Computed values

With PBEsol, we obtain for SrPdO3 (space group P6_3mc, no. 186) an electron effective mass of 1.80 m₀.